DFT results

Mg$_4$Ga$_2$Al$_5$ [P2/m, no. 10] was studied in DFT-r2SCAN, where its energy above hull equals 72 meV/atom, its cohesive energy equals 2.78 eV/atom, its states at Fermi level equals 0.39 per eV per atom, its unenhanced Sommerfeld coefficient equals 10.2 mJ/(mol K²) and its density equals 3.06 g/cm³. Y$_2$Ni$_{16}$Zn [R3m, no. 160] was studied in DFT-r2SCAN, where its energy above hull equals 17 meV/atom, its cohesive energy equals 4.62 eV/atom, its states at Fermi level equals 1.08 per eV per atom, its unenhanced Sommerfeld coefficient equals 48.4 mJ/(mol K²) and its density equals 8.36 g/cm³. Y$_3$Pt$_4$Si$_4$ [Immm, no. 71] was studied in DFT-r2SCAN, where its energy above hull equals 14 meV/atom, its cohesive energy equals 6.11 eV/atom, its states at Fermi level equals 0.57 per eV per atom, its unenhanced Sommerfeld coefficient equals 14.9 mJ/(mol K²), its density equals 9.43 g/cm³ and its formation energy with spin-orbit coupling equals -1.212 eV/atom. ScZrAu [Pnma, no. 62] was studied in DFT-r2SCAN, where its energy above hull equals 57 meV/atom, its cohesive energy equals 4.92 eV/atom, its states at Fermi level equals 0.37 per eV per atom, its unenhanced Sommerfeld coefficient equals 2.61 mJ/(mol K²), its density equals 8.63 g/cm³ and its formation energy with spin-orbit coupling equals -0.583 eV/atom. TiV$_2$Rh$_5$ [Pbam, no. 55] was studied in DFT-r2SCAN, where its energy above hull equals 60 meV/atom, its cohesive energy equals 5.67 eV/atom, its states at Fermi level equals 0.89 per eV per atom, its unenhanced Sommerfeld coefficient equals 16.80 mJ/(mol K²) and its density equals 9.90 g/cm³. Rb3SnSb3 [Cm] was studied in r2SCAN+rVV10, where its energy above hull equals 19 meV/atom, its cohesive energy equals 2.54 eV/atom, its states at Fermi level equals 0.017 per eV per atom, its unenhanced Sommerfeld coefficient equals 0.28 mJ/(mol K²), its density equals 4.35 g/cm³ and its formation energy with spin-orbit coupling equals -0.492 eV/atom. Fe4Co8GaGe3 [R-3m] was studied in DFT-r2SCAN, where its energy above hull equals 0.0 meV/atom, its cohesive energy equals 4.66 eV/atom, its states at Fermi level equals 0.16 per eV per atom, its unenhanced Sommerfeld coefficient equals 5.9 mJ/(mol K²) and its density equals 8.85 g/cm³. Within DFT-r2SCAN, RuIrGaAl [Pmmm, no. 47] is found to have an energy above hull of 24 meV/atom, a cohesive energy of 5.66 eV/atom, a states at Fermi level of 0.29 per eV per atom, an unenhanced Sommerfeld coefficient of 2.72 mJ/(mol K²), a density of 12.05 g/cm³ and a formation energy with spin-orbit coupling of -0.678 eV/atom.